Simulation summary

crystal & symmetry & method & result \\
\hline
LuGeNO$_{2}$ & Imma & HSE06 hybrid DFT & unit-cell volume (Z = 4) 209.6 Å³ \\
B1 hafnium mononitride & - & BLYP & volume of the conventional unit cell (Z = 4) 96.96 Å³; volume per atom 12.12 Å³ \\
Ca$_{3}$Ni$_{2}$Ga$_{9}$ & Immm & r2SCAN meta-GGA & volume of the conventional unit cell (28 atoms) 494.2 Å³ \\
Fe$_{3}$Co$_{4}$PtNi$_{4}$ & Pmm2 & DFT (PBEsol) & unit-cell volume 133.2 Å³; number of atoms in the cell 12 \\
FeVCl$_{6}$ & C2/c & r²SCAN+U+rVV10 & volume of the conventional unit cell 739.8 Å³; number of atoms in the cell 32 \\
Zr$_{4}$MoZn$_{3}$ & Im$\bar{3}$m & r2SCAN meta-GGA & cell volume V 295.7 Å³; number of formula units Z 2 \\
Y$_{2}$SnS & R$\bar{3}$m & DFT-LDA & volume of the conventional unit cell (hexagonal axes) 277.9 Å³; number of formula units Z 3 \\
Fe2CoGa & F-43m & PET-OMATPES (a learned potential that was trained on r²SCAN), at its own relaxed structure and not DFT's & unit cell volume (16 atoms) 187.5 Å³ \\